{"formula": "orthorhombic TiCrMn", "sg": "Imma", "xc": "DFT (r2SCAN)", "G-modulus [GPa]": 79.8, "elastic modulus [GPa]": 201, "Poisson coefficient": 0.26, "mass density [g/cm3]": 6.42, "bulk modulus [GPa]": 140, "elastic anisotropy index Aᵁ": 0.26}
{"formula": "cubic Ta3Nb", "sg": "Fm-3m", "xc": "PET-OMAD-S (machine-learned potential)", "volume [Å3/atom]": 17.6}
{"formula": "trigonal LaRhPtIn", "sg": "P-3m1", "xc": "DFT (r2SCAN)", "C_abs/V of a small sphere in water (400–700 nm) [μm²/μm³]": 19, "C_abs/V of a small sphere in water (700–1350 nm) [μm²/μm³]": 5.8}
{"formula": "rhombohedral Ag2Ta4O11", "sg": "R-3c", "xc": "DFT (r2SCAN)", "rms atomic displacement of silver per Cartesian direction at 298 K [angstrom]": 0.141, "rms atomic displacement of tantalum per Cartesian direction at 298 K [angstrom]": 0.069, "rms atomic displacement of oxygen per Cartesian direction at 298 K [angstrom]": 0.087}